{"formula": "LiMnSnS4", "sg": "Imma", "xc": "r²SCAN", "distance to the convex hull [meV per atom]": 4, "atomization energy per atom [eV per atom]": 3.73, "ρ [g/cm^3]": 3.63, "DFT+SOC formation energy [eV per atom]": -0.885}
{"formula": "half-Heusler ScNiBi", "xc": "r²SCAN", "distance to the convex hull [meV per atom]": 0.0, "atomization energy per atom [eV per atom]": 4.36, "ρ [g/cm^3]": 8.67, "DFT+SOC formation energy [eV per atom]": -0.660}
{"formula": "orthorhombic Rb2CoTiS4", "sg": "#70", "xc": "r2SCAN+rVV10", "distance to the convex hull [meV per atom]": 0.0, "atomization energy per atom [eV per atom]": 4.32, "ρ [g/cm^3]": 3.09}
{"formula": "monoclinic C5H7ClN2O3S", "sg": "#14", "xc": "r2SCAN+rVV10", "distance to the convex hull [meV per atom]": 218, "atomization energy per atom [eV per atom]": 4.52, "ρ [g/cm^3]": 1.72}